Computed values

At the r²SCAN+rVV10 level, orthorhombic RbAlCl4 [Fddd] shows a total magnetic moment per formula unit of 0.00 μB.